First-principles data

1. a-AlY (atomic ratio Al:Y = 90:10): DFT-r2SCAN (remark: a learned potential made the glass; some cells are partly ordered) total DOS at the Fermi level 0.40 per eV per atom, bare band specific-heat coefficient γ_b 1.14 ×10⁻⁴ k_B/K per atom
2. HfRuSi [P-62m]: PBEsol+DMFT electronic specific heat coefficient 3.171 mJ/(mol K²)
3. Zr2InC MAX phase [P63/mmc]: DFT-r2SCAN constant-volume heat capacity (Cv, 50 K) 22.0 J/(mol K), constant-volume heat capacity (Cv, 100 K) 49.2 J/(mol K), constant-volume heat capacity (Cv, 200 K) 74.4 J/(mol K), constant-volume heat capacity (Cv, 298 K) 85.2 J/(mol K), constant-volume heat capacity (Cv, 600 K) 95.6 J/(mol K), constant-volume heat capacity (Cv, 1000 K) 98.0 J/(mol K)
4. BaYPd2Ga2 [P-3m1]: PBEsol+DMFT electronic specific heat coefficient 9.120 mJ/(mol K²)